{"compound": "tetragonal calcium wolframate", "method": "r2SCAN+D3(BJ)", "cell volume [Å³]": 307.4, "number of formula units Z": 4, "volume per atom [Å³]": 12.81}
{"compound": "Y₆FePd₂", "space_group": "P2₁/c, monoclinic", "method": "r²SCAN", "cell volume [Å³]": 472.9, "number of formula units Z": 2, "volume per atom [Å³]": 26.27}
{"compound": "CSi₂", "space_group": "P3m1, trigonal", "method": "GGA-PBEsol", "cell volume [Å³]": 153.0, "number of formula units Z": 4, "volume per atom [Å³]": 12.75}
{"compound": "CuNiInF₆", "space_group": "P4₂nm, tetragonal", "method": "PBE+U", "cell volume [Å³]": 239.8, "number of atoms in the cell": 18}
{"compound": "ramsdellite MnO2", "space_group": "Pnma", "method": "r²SCAN", "cell volume [Å³]": 118.4, "number of formula units Z": 4}
{"compound": "Na12Li3Nb4O16", "space_group": "I-43m", "method": "r²SCAN", "cell volume (Z = 2) [Å³]": 782.6}
{"compound": "Cd5ZnS5Se", "space_group": "P31m", "method": "GGA-PBEsol", "cell volume (12 atoms) [Å³]": 290.9}
{"compound": "LuNiFeO4", "space_group": "R3m", "method": "GGA-PBE", "cell volume (hexagonal axes) [Å³]": 248.0, "number of atoms in the cell": 21}